First-principles data

Ni3RhSi4 (Pm, monoclinic) was studied in DFT-r2SCAN, where its magnetization M equals 0.00 μB/atom.

Within Boltzmann equation in r²SCAN+U, Mn5O8 (C2/m, monoclinic) is found to have a κC/(κP + κC) at T = 300 K (r2SCAN+U phonon BTE) of 2.00 % and a mean relative phonon linewidth at 300 K (r2SCAN+U) of 1.0 %.